Computed values

RhPO4 (Imma), electrons by r2SCAN with spin–orbit coupling → Seebeck coefficient at 300 K (doping 1e+18 per cm³) -664 μV/K, Seebeck coefficient at 300 K (doping 1e+19 per cm³) -467 μV/K, Seebeck coefficient at 300 K (doping 1e+20 per cm³) -276 μV/K, Seebeck coefficient at 300 K (doping 1e+21 per cm³) -94 μV/K
Ba2Bi2O2S3 (C2/m), electron carriers by r2SCAN with spin–orbit coupling → Seebeck coefficient at 300 K (doping 1e+18 per cm³) -593 μV/K, Seebeck coefficient at 300 K (doping 1e+19 per cm³) -396 μV/K, Seebeck coefficient at 300 K (doping 1e+20 per cm³) -205 μV/K, Seebeck coefficient at 300 K (doping 1e+21 per cm³) -32 μV/K
TlHg5Cl11 (C2/m), electron carriers by r2SCAN with spin–orbit coupling → Seebeck coefficient at 300 K (doping 1e+18 per cm³) -452 μV/K, Seebeck coefficient at 300 K (doping 1e+19 per cm³) -258 μV/K, Seebeck coefficient at 300 K (doping 1e+20 per cm³) -94 μV/K
TaS3 (tantalum trisulfide) (P2_1/m), electron carriers by r2SCAN with spin–orbit coupling (remark: The undoped crystal's own electrons and holes change the coefficient by 10 μV/K or more up to 10¹⁹ per cm³ at 300 K, up to 10²⁰ at 600 K and up to 10²⁰ at 900 K, and the second set's often at heavier doping and lower temperature too. Those values hang on the gap, and on giving electrons and holes the same relaxation time. r2SCAN usually makes a gap too narrow. HSE06 gives these bands a gap of 0.49 eV) → Seebeck coefficient at 300 K (doping 1e+18 per cm³) -68 μV/K, Seebeck coefficient at 300 K (doping 1e+19 per cm³) -247 μV/K, Seebeck coefficient at 300 K (doping 1e+20 per cm³) -112 μV/K, Seebeck coefficient at 300 K (doping 1e+21 per cm³) -13 μV/K
HfAs2 (hafnium diarsenide) (Pnma), holes by r2SCAN with spin–orbit coupling (remark: The undoped crystal's own electrons and holes change the coefficient by 10 μV/K or more up to 10²⁰ per cm³ at 300 K, up to 10²⁰ at 600 K and up to 10²¹ at 900 K, and the second set's often at heavier doping and lower temperature too. Those values, of which some even have their sign reversed, hang on the overlap, and on giving electrons and holes the same relaxation time. r2SCAN can close a real gap) → Seebeck coefficient at 300 K (doping 1e+18 per cm³) -12 μV/K, Seebeck coefficient at 300 K (doping 1e+19 per cm³) -12 μV/K, Seebeck coefficient at 300 K (doping 1e+20 per cm³) -6 μV/K, Seebeck coefficient at 300 K (doping 1e+21 per cm³) 18 μV/K
sphalerite (zinc sulfide), holes by r2SCAN with spin–orbit coupling → Seebeck coefficient at 300 K (doping 1e+18 per cm³) 584 μV/K, Seebeck coefficient at 300 K (doping 1e+19 per cm³) 388 μV/K, Seebeck coefficient at 300 K (doping 1e+20 per cm³) 205 μV/K, Seebeck coefficient at 300 K (doping 1e+21 per cm³) 66 μV/K
KDyS2 (R-3m), electron carriers by HSE06 → Seebeck coefficient at 300 K (doping 1e+18 per cm³) -531 μV/K, Seebeck coefficient at 300 K (doping 1e+19 per cm³) -334 μV/K, Seebeck coefficient at 300 K (doping 1e+20 per cm³) -152 μV/K, Seebeck coefficient at 300 K (doping 1e+21 per cm³) -42 μV/K
SrLaAuO3 (Cmcm), electron carriers by HSE06 with spin–orbit coupling → Seebeck coefficient at 300 K (doping 1e+18 per cm³) -583 μV/K, Seebeck coefficient at 300 K (doping 1e+19 per cm³) -384 μV/K, Seebeck coefficient at 300 K (doping 1e+20 per cm³) -187 μV/K, Seebeck coefficient at 300 K (doping 1e+21 per cm³) -31 μV/K
AgBiZrS4 (Imma), electron carriers by r2SCAN with spin–orbit coupling (remark: The undoped crystal's own electrons and holes change the coefficient by 10 μV/K or more up to 10¹⁸ per cm³ at 900 K, and the second set's often at heavier doping and lower temperature too. Those values hang on the gap, and on giving electrons and holes the same relaxation time. r2SCAN usually makes a gap too narrow. HSE06 gives these bands a gap of 1.32 eV) → Seebeck coefficient at 300 K (doping 1e+18 per cm³) -422 μV/K, Seebeck coefficient at 300 K (doping 1e+19 per cm³) -236 μV/K, Seebeck coefficient at 300 K (doping 1e+20 per cm³) -112 μV/K, Seebeck coefficient at 300 K (doping 1e+21 per cm³) -24 μV/K
pyrochlore Y2Pt2O7, electron carriers by r2SCAN with spin–orbit coupling → Seebeck coefficient at 300 K (doping 1e+18 per cm³) -568 μV/K, Seebeck coefficient at 300 K (doping 1e+19 per cm³) -371 μV/K, Seebeck coefficient at 300 K (doping 1e+20 per cm³) -184 μV/K, Seebeck coefficient at 300 K (doping 1e+21 per cm³) -53 μV/K
SrLa2F8 (Cm), electron carriers by r2SCAN with spin–orbit coupling (remark: The electrons are so heavy that they may hop rather than move in bands, which the calculation assumes) → Seebeck coefficient at 300 K (doping 1e+18 per cm³) -903 μV/K, Seebeck coefficient at 300 K (doping 1e+19 per cm³) -705 μV/K, Seebeck coefficient at 300 K (doping 1e+20 per cm³) -506 μV/K, Seebeck coefficient at 300 K (doping 1e+21 per cm³) -308 μV/K
LiPN2 (I-42d), holes by HSE06 with spin–orbit coupling → Seebeck coefficient at 300 K (doping 1e+18 per cm³) 644 μV/K, Seebeck coefficient at 300 K (doping 1e+19 per cm³) 447 μV/K, Seebeck coefficient at 300 K (doping 1e+20 per cm³) 254 μV/K, Seebeck coefficient at 300 K (doping 1e+21 per cm³) 101 μV/K
KNaMoO2F4 (P4/nmm), holes by r2SCAN with spin–orbit coupling (remark: The holes are so heavy that they may hop rather than move in bands, which the calculation assumes) → Seebeck coefficient at 300 K (doping 1e+18 per cm³) 768 μV/K, Seebeck coefficient at 300 K (doping 1e+19 per cm³) 569 μV/K, Seebeck coefficient at 300 K (doping 1e+20 per cm³) 371 μV/K, Seebeck coefficient at 300 K (doping 1e+21 per cm³) 176 μV/K
BaSe2O5 (P21/c), electrons by r2SCAN with spin–orbit coupling → Seebeck coefficient at 300 K (doping 1e+18 per cm³) -683 μV/K, Seebeck coefficient at 300 K (doping 1e+19 per cm³) -485 μV/K, Seebeck coefficient at 300 K (doping 1e+20 per cm³) -286 μV/K, Seebeck coefficient at 300 K (doping 1e+21 per cm³) -95 μV/K
BaMo2TeO9 (P21), electrons by r2SCAN with spin–orbit coupling (remark: The electrons are so heavy that they may hop rather than move in bands, which the calculation assumes) → Seebeck coefficient at 300 K (doping 1e+18 per cm³) -778 μV/K, Seebeck coefficient at 300 K (doping 1e+19 per cm³) -580 μV/K, Seebeck coefficient at 300 K (doping 1e+20 per cm³) -382 μV/K, Seebeck coefficient at 300 K (doping 1e+21 per cm³) -190 μV/K
Ba4Bi2O (I4/mmm), holes by r2SCAN with spin–orbit coupling (remark: The undoped crystal's own electrons and holes change the coefficient by 10 μV/K or more up to 10¹⁸ per cm³ at 600 K and up to 10¹⁹ at 900 K, and the second set's often at heavier doping and lower temperature too. Those values hang on the gap, and on giving electrons and holes the same relaxation time. r2SCAN usually makes a gap too narrow. HSE06 gives these bands a gap of 0.48 eV) → Seebeck coefficient at 300 K (doping 1e+18 per cm³) 347 μV/K, Seebeck coefficient at 300 K (doping 1e+19 per cm³) 168 μV/K, Seebeck coefficient at 300 K (doping 1e+20 per cm³) 45 μV/K, Seebeck coefficient at 300 K (doping 1e+21 per cm³) 21 μV/K
CaO (Pm-3m), holes by r2SCAN with spin–orbit coupling → Seebeck coefficient at 300 K (doping 1e+18 per cm³) 602 μV/K, Seebeck coefficient at 300 K (doping 1e+19 per cm³) 404 μV/K, Seebeck coefficient at 300 K (doping 1e+20 per cm³) 214 μV/K, Seebeck coefficient at 300 K (doping 1e+21 per cm³) 73 μV/K
Ca2Hf3O8 (C2/m), holes by r2SCAN with spin–orbit coupling → Seebeck coefficient at 300 K (doping 1e+18 per cm³) 747 μV/K, Seebeck coefficient at 300 K (doping 1e+19 per cm³) 548 μV/K, Seebeck coefficient at 300 K (doping 1e+20 per cm³) 351 μV/K, Seebeck coefficient at 300 K (doping 1e+21 per cm³) 161 μV/K
SrCa6O(PO4)4 (R-3m), electron carriers by HSE06 with spin–orbit coupling → Seebeck coefficient at 300 K (doping 1e+18 per cm³) -420 μV/K, Seebeck coefficient at 300 K (doping 1e+19 per cm³) -228 μV/K, Seebeck coefficient at 300 K (doping 1e+20 per cm³) -77 μV/K
CsCl-type IrGa (Pm-3m), electrons by r2SCAN with spin–orbit coupling (remark: The undoped crystal's own electrons and holes change the coefficient by 10 μV/K or more up to 10²¹ per cm³ at 300 K, up to 10²¹ at 600 K and up to 10²¹ at 900 K, and the second set's often at heavier doping and lower temperature too. Those values hang on the overlap, and on giving electrons and holes the same relaxation time) → Seebeck coefficient at 300 K (doping 1e+18 per cm³) 0 μV/K, Seebeck coefficient at 300 K (doping 1e+19 per cm³) 0 μV/K, Seebeck coefficient at 300 K (doping 1e+20 per cm³) 0 μV/K, Seebeck coefficient at 300 K (doping 1e+21 per cm³) -2 μV/K
SrGeV2O8 (C2/c), holes by HSE06 with spin–orbit coupling → Seebeck coefficient at 300 K (doping 1e+18 per cm³) 706 μV/K, Seebeck coefficient at 300 K (doping 1e+19 per cm³) 508 μV/K, Seebeck coefficient at 300 K (doping 1e+20 per cm³) 310 μV/K, Seebeck coefficient at 300 K (doping 1e+21 per cm³) 119 μV/K
Rb2SnCl6 (rubidium hexachlorostannate) (Fm-3m), holes by HSE06 with spin–orbit coupling → Seebeck coefficient at 300 K (doping 1e+18 per cm³) 717 μV/K, Seebeck coefficient at 300 K (doping 1e+19 per cm³) 519 μV/K, Seebeck coefficient at 300 K (doping 1e+20 per cm³) 324 μV/K, Seebeck coefficient at 300 K (doping 1e+21 per cm³) 138 μV/K
Sc3GaO6 (R-3), electrons by r2SCAN with spin–orbit coupling → Seebeck coefficient at 300 K (doping 1e+18 per cm³) -726 μV/K, Seebeck coefficient at 300 K (doping 1e+19 per cm³) -528 μV/K, Seebeck coefficient at 300 K (doping 1e+20 per cm³) -331 μV/K, Seebeck coefficient at 300 K (doping 1e+21 per cm³) -144 μV/K
CaAgSb (Pnma), electron carriers by r2SCAN with spin–orbit coupling (remark: The undoped crystal's own electrons and holes change the coefficient by 10 μV/K or more up to 10¹⁹ per cm³ at 300 K, up to 10¹⁹ at 600 K and up to 10²⁰ at 900 K, and the second set's often at heavier doping and lower temperature too. Those values, of which some even have their sign reversed, hang on the gap, and on giving electrons and holes the same relaxation time. r2SCAN usually makes a gap too narrow. HSE06 gives these bands a gap of 0.33 eV) → Seebeck coefficient at 300 K (doping 1e+19 per cm³) -284 μV/K, Seebeck coefficient at 300 K (doping 1e+20 per cm³) -128 μV/K, Seebeck coefficient at 300 K (doping 1e+21 per cm³) -39 μV/K
β-barium hexafluorozirconate, holes by HSE06 with spin–orbit coupling → Seebeck coefficient at 300 K (doping 1e+18 per cm³) 680 μV/K, Seebeck coefficient at 300 K (doping 1e+19 per cm³) 483 μV/K, Seebeck coefficient at 300 K (doping 1e+20 per cm³) 291 μV/K, Seebeck coefficient at 300 K (doping 1e+21 per cm³) 132 μV/K
ordered Ba0.5Sr1.5Si (Pmc2_1), electron carriers by HSE06 with spin–orbit coupling → Seebeck coefficient at 300 K (doping 1e+18 per cm³) -328 μV/K, Seebeck coefficient at 300 K (doping 1e+19 per cm³) -150 μV/K, Seebeck coefficient at 300 K (doping 1e+20 per cm³) -45 μV/K
Mg2ZnMoO6 (R3), electron carriers by r2SCAN with spin–orbit coupling → Seebeck coefficient at 300 K (doping 1e+18 per cm³) -756 μV/K, Seebeck coefficient at 300 K (doping 1e+19 per cm³) -558 μV/K, Seebeck coefficient at 300 K (doping 1e+20 per cm³) -362 μV/K, Seebeck coefficient at 300 K (doping 1e+21 per cm³) -178 μV/K
Sr2Zn2As3 (C2/m), holes by r2SCAN with spin–orbit coupling (remark: The undoped crystal's own electrons and holes change the coefficient by 10 μV/K or more up to 10¹⁹ per cm³ at 600 K and up to 10¹⁹ at 900 K, and the second set's often at heavier doping and lower temperature too. Those values hang on the gap, and on giving electrons and holes the same relaxation time. r2SCAN usually makes a gap too narrow. HSE06 gives these bands a gap of 0.65 eV) → Seebeck coefficient at 300 K (doping 1e+18 per cm³) 488 μV/K, Seebeck coefficient at 300 K (doping 1e+19 per cm³) 292 μV/K, Seebeck coefficient at 300 K (doping 1e+20 per cm³) 103 μV/K, Seebeck coefficient at 300 K (doping 1e+21 per cm³) 3 μV/K
YNbPt2Sn2 (Pmn21), electrons by HSE06 with spin–orbit coupling → Seebeck coefficient at 300 K (doping 1e+18 per cm³) -527 μV/K, Seebeck coefficient at 300 K (doping 1e+19 per cm³) -331 μV/K, Seebeck coefficient at 300 K (doping 1e+20 per cm³) -154 μV/K, Seebeck coefficient at 300 K (doping 1e+21 per cm³) -52 μV/K
Sc(IO3)3 (R-3), holes by HSE06 with spin–orbit coupling (remark: The holes are so heavy that they may hop rather than move in bands, which the calculation assumes) → Seebeck coefficient at 300 K (doping 1e+18 per cm³) 768 μV/K, Seebeck coefficient at 300 K (doping 1e+19 per cm³) 569 μV/K, Seebeck coefficient at 300 K (doping 1e+20 per cm³) 371 μV/K, Seebeck coefficient at 300 K (doping 1e+21 per cm³) 175 μV/K
NbOI3 (C2), electrons by HSE06 with spin–orbit coupling → Seebeck coefficient at 300 K (doping 1e+18 per cm³) -699 μV/K, Seebeck coefficient at 300 K (doping 1e+19 per cm³) -500 μV/K, Seebeck coefficient at 300 K (doping 1e+20 per cm³) -302 μV/K, Seebeck coefficient at 300 K (doping 1e+21 per cm³) -101 μV/K
Ba2V2O7 (P-1), electrons by HSE06 with spin–orbit coupling (remark: The electrons are so heavy that they may hop rather than move in bands, which the calculation assumes) → Seebeck coefficient at 300 K (doping 1e+18 per cm³) -743 μV/K, Seebeck coefficient at 300 K (doping 1e+19 per cm³) -544 μV/K, Seebeck coefficient at 300 K (doping 1e+20 per cm³) -345 μV/K, Seebeck coefficient at 300 K (doping 1e+21 per cm³) -141 μV/K